Within r2SCAN, Sc$_{2}$Hf$_{2}$Zr$_{5}$ in No. 12 is found to have an electrons per atom (filled shells, Sc 3d) of 1.8, a band centre from the Fermi level (filled shells, Sc 3d) of -1.14 eV, an electrons per atom (filled shells, Hf 5d) of 3.0, a band centre from the Fermi level (filled shells, Hf 5d) of -1.50 eV, an electrons per atom (filled shells, Zr 4d) of 3.2 and a band centre from the Fermi level (filled shells, Zr 4d) of -1.29 eV.
Within r2SCAN+rVV10, C$_{9}$H$_{19}$O$_{5}$P in No. 2 is found to have an electrons per atom (filled shells, C 2p) of 3.0, a band centre from the valence band top (filled shells, C 2p) of -4.48 eV, an electrons per atom (filled shells, H 1s) of 0.6, a band centre from the valence band top (filled shells, H 1s) of -5.26 eV, an electrons per atom (filled shells, P 3p) of 1.6 and a band centre from the valence band top (filled shells, P 3p) of -5.28 eV.
Within r2SCAN+U, MnO(SO4) in Pnma is found to have an electrons per atom (filled shells, Mn 3d) of 4.8, a band centre from the valence band top (filled shells, Mn 3d) of -4.30 eV, an electrons per atom (filled shells, S 3p) of 1.2, a band centre from the valence band top (filled shells, S 3p) of -7.67 eV, an electrons per atom (filled shells, O 2p) of 4.8 and a band centre from the valence band top (filled shells, O 2p) of -3.96 eV.
CH$_{10}$Cl$_{3}$MnNO$_{2}$ in No. 14 was studied in r2SCAN+U+rVV10, where its electrons per atom (filled shells, C 2p) equals 3.1, its band centre from the valence band top (filled shells, C 2p) equals -5.11 eV, its electrons per atom (filled shells, O 2p) equals 5.0, its band centre from the valence band top (filled shells, O 2p) equals -5.10 eV, its electrons per atom (filled shells, Cl 3p) equals 5.7 and its band centre from the valence band top (filled shells, Cl 3p) equals -1.91 eV.
Within r2SCAN, KRuIrO6 in P312 is found to have an electrons per atom (filled shells, K 3p) of 6.0, a band centre from the valence band top (filled shells, K 3p) of -11.96 eV, an electrons per atom (filled shells, Ru 4d) of 5.6, a band centre from the valence band top (filled shells, Ru 4d) of -4.51 eV, an electrons per atom (filled shells, Ir 5d) of 6.1 and a band centre from the valence band top (filled shells, Ir 5d) of -5.12 eV.
Within r2SCAN+rVV10, C10H12Cl2N2 in P21/c is found to have an electrons per atom (filled shells, Cl 3p) of 5.7 and a band centre from the valence band top (filled shells, Cl 3p) of -1.41 eV.
Zr$_{4}$Co$_{3}$Zn in No. 25 was studied in r2SCAN, where its electrons per atom (filled shells, Zr 4d) equals 3.2, its band centre from the Fermi level (filled shells, Zr 4d) equals -1.98 eV, its electrons per atom (filled shells, Co 3d) equals 7.8, its band centre from the Fermi level (filled shells, Co 3d) equals -1.98 eV, its electrons per atom (filled shells, Zn 3d) equals 9.9 and its band centre from the Fermi level (filled shells, Zn 3d) equals -7.44 eV.
IrVTe$_{4}$ in No. 8 was studied in r2SCAN+rVV10, where its electrons per atom (filled shells, Te 5p) equals 4.2 and its band centre from the Fermi level (filled shells, Te 5p) equals -3.14 eV.
Within r2SCAN+rVV10, Y$_{2}$NBr$_{3}$ in No. 12 is found to have an electrons per atom (filled shells, Y 4d) of 1.6, a band centre from the valence band top (filled shells, Y 4d) of -2.30 eV, an electrons per atom (filled shells, N 2p) of 4.1, a band centre from the valence band top (filled shells, N 2p) of -0.99 eV, an electrons per atom (filled shells, Br 4p) of 5.4 and a band centre from the valence band top (filled shells, Br 4p) of -2.58 eV.
Within r2SCAN, Ca$_{3}$Zr$_{2}$SnN$_{6}$ in No. 12 is found to have an electrons per atom (filled shells, N 2p) of 4.4 and a band centre from the valence band top (filled shells, N 2p) of -1.96 eV.
Within r2SCAN+rVV10, Ba$_{2}$AuAs$_{2}$ in No. 12 is found to have an electrons per atom (filled shells, Ba 5p) of 6.0, a band centre from the Fermi level (filled shells, Ba 5p) of -13.95 eV, an electrons per atom (filled shells, Au 5d) of 9.7, a band centre from the Fermi level (filled shells, Au 5d) of -5.18 eV, an electrons per atom (filled shells, As 4s) of 1.8 and a band centre from the Fermi level (filled shells, As 4s) of -10.79 eV.
Within r2SCAN, Ba$_{13}$Sr$_{3}$ in No. 38 is found to have an electrons per atom (filled shells, Ba 5p) of 6.0 and a band centre from the Fermi level (filled shells, Ba 5p) of -14.71 eV.
BaRu(BO$_{3}$)$_{2}$ in No. 148 was studied in r2SCAN, where its electrons per atom (filled shells, Ba 5p) equals 5.9, its band centre from the valence band top (filled shells, Ba 5p) equals -12.19 eV, its electrons per atom (filled shells, Ru 4d) equals 5.8, its band centre from the valence band top (filled shells, Ru 4d) equals -3.89 eV, its electrons per atom (filled shells, B 2p) equals 1.0 and its band centre from the valence band top (filled shells, B 2p) equals -6.29 eV.
Within r2SCAN, Pr5GeSi2 in I4/mcm is found to have an electrons per atom (filled shells, Si 3p) of 2.9 and a band centre from the Fermi level (filled shells, Si 3p) of -2.22 eV.
Nb$_{2}$NiZn in No. 123 was studied in r2SCAN, where its electrons per atom (filled shells, Nb 4d) equals 4.5, its band centre from the Fermi level (filled shells, Nb 4d) equals -2.20 eV, its electrons per atom (filled shells, Ni 3d) equals 8.8, its band centre from the Fermi level (filled shells, Ni 3d) equals -2.23 eV, its electrons per atom (filled shells, Zn 3d) equals 9.9 and its band centre from the Fermi level (filled shells, Zn 3d) equals -7.25 eV.
Within r2SCAN+rVV10, Rb$_{4}$AgAuAs$_{2}$ in No. 12 is found to have an electrons per atom (filled shells, As 4s) of 1.8, a band centre from the valence band top (filled shells, As 4s) of -9.73 eV, an electrons per atom (filled shells, As 4p) of 4.5 and a band centre from the valence band top (filled shells, As 4p) of -1.29 eV.
C$_{14}$H$_{8}$O$_{4}$ in No. 14 was studied in r2SCAN+rVV10, where its electrons per atom (filled shells, C 2p) equals 2.6, its band centre from the valence band top (filled shells, C 2p) equals -4.93 eV, its electrons per atom (filled shells, H 1s) equals 0.6, its band centre from the valence band top (filled shells, H 1s) equals -5.99 eV, its electrons per atom (filled shells, O 2p) equals 4.6 and its band centre from the valence band top (filled shells, O 2p) equals -4.10 eV.
Within r2SCAN, Zr$_{2}$Ni$_{2}$GaBi in No. 122 is found to have an electrons per atom (filled shells, Zr 4d) of 3.1, a band centre from the valence band top (filled shells, Zr 4d) of -1.92 eV, an electrons per atom (filled shells, Ni 3d) of 8.8, a band centre from the valence band top (filled shells, Ni 3d) of -1.96 eV, an electrons per atom (filled shells, Ga 4s) of 1.2 and a band centre from the valence band top (filled shells, Ga 4s) of -6.26 eV.
LaPt$_{2}$P$_{2}$ in No. 139 was studied in r2SCAN, where its electrons per atom (filled shells, La 5d) equals 2.2, its band centre from the Fermi level (filled shells, La 5d) equals -3.80 eV, its electrons per atom (filled shells, La 4f) equals 0.2, its band centre from the Fermi level (filled shells, La 4f) equals -2.51 eV, its electrons per atom (filled shells, Pt 5d) equals 8.8 and its band centre from the Fermi level (filled shells, Pt 5d) equals -4.45 eV.
Cd$_{4}$Se$_{3}$S in No. 31 was studied in r2SCAN+rVV10, where its electrons per atom (filled shells, Cd 4d) equals 10, its band centre from the valence band top (filled shells, Cd 4d) equals -7.79 eV, its electrons per atom (filled shells, Se 4p) equals 5.2, its band centre from the valence band top (filled shells, Se 4p) equals -1.92 eV, its electrons per atom (filled shells, S 3p) equals 5.2 and its band centre from the valence band top (filled shells, S 3p) equals -2.30 eV.
Hf$_{2}$Nb$_{3}$Ga$_{4}$ in No. 14 was studied in r2SCAN, where its electrons per atom (filled shells, Hf 5d) equals 3.0, its band centre from the Fermi level (filled shells, Hf 5d) equals -1.78 eV, its electrons per atom (filled shells, Nb 4d) equals 4.3, its band centre from the Fermi level (filled shells, Nb 4d) equals -1.77 eV, its electrons per atom (filled shells, Ga 4s) equals 1.0 and its band centre from the Fermi level (filled shells, Ga 4s) equals -6.77 eV.
Within r2SCAN, Ca$_{3}$Y$_{2}$UN$_{6}$ in No. 12 is found to have an electrons per atom (filled shells, N 2p) of 4.3 and a band centre from the valence band top (filled shells, N 2p) of -1.28 eV.
Within r2SCAN+rVV10, Na2SrPaS4 in I-4m2 is found to have an electrons per atom (filled shells, Pa 6d) of 2.4, an electrons per atom (filled shells, Pa 5f) of 1.8, a band centre from the valence band top (filled shells, Pa 5f) of -1.16 eV, an electrons per atom (filled shells, S 3p) of 4.9 and a band centre from the valence band top (filled shells, S 3p) of -3.17 eV.
Within r2SCAN, VP (vanadium monophosphide) in No. 62 is found to have an electrons per atom (filled shells, V 3d) of 4.0, a band centre from the Fermi level (filled shells, V 3d) of -2.13 eV, an electrons per atom (filled shells, P 3p) of 3.7 and a band centre from the Fermi level (filled shells, P 3p) of -4.00 eV.